Simulation summary

Compound	Space group	Case	Theory	Result
Sr3P3N7	P2/c	temp. 600 K	r²SCAN	lattice thermal conductivity (a) 2.9 W/(m K); lattice thermal conductivity (b) 1.5 W/(m K); lattice thermal conductivity (c) 3.9 W/(m K)
W3Ta3N4	P4mm	-	v2-sregTM	density of states within about 0.2 eV of the Fermi level 0.278 states/eV per atom
C10H8O6Zn (11-1)	C2/c	outermost layer O (out of CO), subsurface a half-occupied layer of H, a half-occupied layer of H, H, H, C (out of CO) and C, from the bulk band edges	HSE06	surface ionization energy 6.9 eV
Pt3Ni	R-3m	(11-20) surface, 5.4 Å film	PBEsol+DMFT	largest lasting moment of a d shell in the paramagnet 0.836 μB; largest instantaneous moment of a d shell 1.072 μB
Ba2InSbO6	Fm-3m	-	r²SCAN	strongest infrared line 624 cm-1; strongest infrared line's intensity 3158 km/mol; total infrared intensity 7706 km/mol; highest polar longitudinal frequency 715 cm-1
Bi2SrO4	R-3m	-	r2SCAN+rVV10 and r2SCAN	electron Frohlich coupling 3.31; electron polaron binding 169 meV; electron polaron mass 4.0 m_e
orthorhombic YF3 (101)	-	-	r²SCAN	surface energy 0.7 J/m2
full-Heusler SnHfRu2	-	-	HSE06	computed band gap 0.4 eV